Simulation summary

At the r²SCAN level, ordered Mg2Sn0.75Ge0.25 (Pm-3m) shows a splitting of the top two valence bands of 0.00 eV. According to r²SCAN, CeMg2H7 (P41212) (at 300 K) has a phonon thermal conductivity (κph) of 6.1 W m⁻¹ K⁻¹, a monoisotopic lattice thermal conductivity of 6.3 W m⁻¹ K⁻¹, a lattice thermal conductivity of a polycrystal with 100 nm grains of 3.9 W m⁻¹ K⁻¹, a lattice thermal diffusivity of 3.0 mm²/s, a constant-volume heat capacity of 2.01 MJ/(m³ K) and a heat-capacity-weighted anharmonic phonon linewidth as a percentage of frequency of 2.7.